Simulation summary

| crystal | space group | functional | result |
|---|---|---|---|
| SrRh$_{6}$Ge$_{4}$ | P$\bar{6}$m2, No. 187 | r²SCAN | EFG V$_{zz}$ (Sr) -2.32 ×10²¹ V/m²; electric field gradient asymmetry η at the strontium nucleus 0.00; magnitude of e²qQ/h at the Sr site 17.1 MHz; highest nuclear quadrupole resonance frequency of strontium 2.85 MHz |
| Sc$_{2}$MgAg$_{3}$ | P$\bar{3}$m1, No. 164 | r²SCAN | EFG V$_{zz}$ (Mg) 0.11 ×10²¹ V/m²; electric field gradient asymmetry η at the magnesium nucleus 0.00; magnitude of e²qQ/h at the Mg site 0.553 MHz; highest nuclear quadrupole resonance frequency of magnesium 0.166 MHz |
| Cu$_{5}$O$_{4}$(PO$_{4}$)$_{2}$ | P$\bar{1}$, No. 2 | r²SCAN | EFG V$_{zz}$ (P) 3.12 ×10²¹ V/m²; electric field gradient asymmetry η at the phosphorus nucleus 0.81 |
| La$_{2}$Ni$_{2}$I | P$\bar{6}$m2, No. 187 | r²SCAN+rVV10 | EFG V$_{zz}$ (La) -2.40 ×10²¹ V/m²; electric field gradient asymmetry η at the lanthanum nucleus 0.00; magnitude of e²qQ/h at the La site 11.9 MHz; highest nuclear quadrupole resonance frequency of lanthanum 2.56 MHz; EFG V$_{zz}$ (I) 11.2 ×10²¹ V/m²; electric field gradient asymmetry η at the iodine nucleus 0.00 |
| YMoGe | Pnma, No. 62 | r²SCAN | EFG V$_{zz}$ (Ge) -1.42 ×10²¹ V/m²; electric field gradient asymmetry η at the germanium nucleus 0.79; magnitude of e²qQ/h at the Ge site 6.74 MHz; highest nuclear quadrupole resonance frequency of germanium 1.06 MHz |